Simulation summary

HSEsol predicts that beta-cadmium diphosphide has a cell volume V of 545.3 Å³, a number of formula units Z of 8 and a volume per atom of 22.72 Å³.

DFT (PBEsol) gives monoclinic Sc₃Y₂N₅ in C2/m, No. 12 a cell volume V (Z = 2) of 248.4 Å³.

revTPSS gives tetragonal Zn₃CdO₄ in P4̄m2, No. 115 a cell volume V of 103.9 Å³ and a number of formula units Z of 1.

PET-MAD-S 1.6 (machine-learned potential) gives trigonal Ga₂In₂P₃As in P3m1, No. 156 a cell volume V of 188.9 Å³, a number of formula units Z of 1 and a volume per atom of 23.61 Å³.

MACE-MPA-0 (machine-learned potential) gives rhombohedral Fe₂Ca₃O₆ in R3̄c, No. 167 a cell volume V (hexagonal axes, Z = 6) of 809.8 Å³ and a volume per atom of 12.27 Å³.

r2SCAN+rVV10 gives triclinic C₁₄H₁₄BrF₃O₂ in P1̄, No. 2 a cell volume V (68 atoms) of 653.5 Å³ and a volume per atom of 9.610 Å³.

r2SCAN meta-GGA gives cubic NiSrSi in P2₁3, No. 198 a cell volume V (12 atoms) of 248.5 Å³.

DFT (PBEsol) predicts that tetragonal PbHfSr₂O₆ in P4/mmm, No. 123 has a cell volume V (Z = 1) of 143.7 Å³ and a volume per atom of 14.37 Å³.

SevenNet-0 (machine-learned potential) gives NiPd2In3 in P-3m1 a cell volume V of 103.8 Å³ and a number of atoms in the cell of 6.

r2SCAN+U predicts that rhombohedral InLuF₆ in R3̄, No. 148 has a cell volume V (hexagonal axes) of 408.7 Å³, a number of formula units Z of 3 and a volume per atom of 17.03 Å³.

PET-OMAD-S (machine-learned potential) predicts that tetragonal AlAg₅ in P4/mmm, No. 123 has a cell volume V (Z = 1) of 98.30 Å³ and a volume per atom of 16.38 Å³.

EAM (force field) predicts that tetragonal CoTa₄Ti₅ in P4/mmm, No. 123 (remark: doubtful: it relaxed to a cell whose proportions differ from the given one's by over 8%) has a cell volume V (Z = 1) of 171.8 Å³.

HSE06 hybrid DFT predicts that orthorhombic AlYN₂ in Pna2₁, No. 33 has a cell volume V of 218.2 Å³ and a number of formula units Z of 4.

vdW-DF-cx predicts that 1T-TiTe2 in P-3m1 has a cell volume V (Z = 1) of 77.19 Å³ and a volume per atom of 25.73 Å³.

PET-OMat-S (machine-learned potential) gives orthorhombic CuMgCsSe₂ in Cmme, No. 67 a cell volume V (20 atoms) of 594.3 Å³.

r2SCAN+rVV10 gives monoclinic Ta₂CrTe₆ in C2/m, No. 12 a cell volume V (36 atoms) of 978.5 Å³.

optB86b-vdW gives tetragonal GeZrO₄ in P4̄m2, No. 115 a cell volume V of 64.43 Å³ and a number of atoms in the cell of 6.

vdW-DF3-opt2 predicts that trigonal SnTiO in P3m1, No. 156 has a cell volume V of 55.70 Å³ and a number of formula units Z of 1.

r2SCAN meta-GGA predicts that cubic SnCoF₆ in Fm3̄m, No. 225 has a cell volume V (32 atoms) of 504.9 Å³.

r2SCAN meta-GGA predicts that rhombohedral Al₃CuRu₄ in R3̄m, No. 166 has a cell volume V (hexagonal axes, 24 atoms) of 315.0 Å³.

vdW-DF3-opt1 gives Pt3Li in R-3m a cell volume V (hexagonal axes) of 170.5 Å³ and a number of atoms in the cell of 12.

r2SCAN meta-GGA gives LaNi2BiC in Cmcm a cell volume V of 361.1 Å³ and a number of formula units Z of 4.

PET-OMat-S (machine-learned potential) gives tetragonal YLaN₂ in P4/mmm, No. 123 a cell volume V (4 atoms) of 67.24 Å³ and a volume per atom of 16.81 Å³.

WC gives CaPdAgPb2 in I-4m2 a cell volume V (10 atoms) of 251.2 Å³.

DFT (PBEsol) predicts that HfFe4Zr in F-43m has a cell volume V of 328.6 Å³ and a number of formula units Z of 4.

r2SCAN meta-GGA predicts that monoclinic SnNiZr₂ in P2₁/m, No. 11 has a cell volume V of 160.3 Å³ and a number of atoms in the cell of 8.

MACE-MPA-0+D3(BJ) (machine-learned potential) predicts that monoclinic Ga₃ScO₆ in Cm, No. 8 has a cell volume V (Z = 2) of 213.2 Å³.

r2SCAN meta-GGA gives YPd5Ga in P4/mmm a cell volume V (Z = 1) of 118.0 Å³.

r2SCAN meta-GGA gives orthorhombic GaCo₂Sr₂C in Immm, No. 71 a cell volume V of 239.5 Å³ and a number of atoms in the cell of 12.

DFT (PBEsol) predicts that monoclinic WTa₅C₆ in C2/m, No. 12 has a cell volume V (Z = 2) of 260.2 Å³.

HSE06 hybrid DFT gives cubic barium titanate a cell volume V of 62.99 Å³, a number of formula units Z of 1 and a volume per atom of 12.60 Å³.

PET-MAD-S 1.6 (machine-learned potential) predicts that tetragonal strontium carbide in I4/mmm, No. 139 has a cell volume V of 114.7 Å³ and a number of atoms in the cell of 6.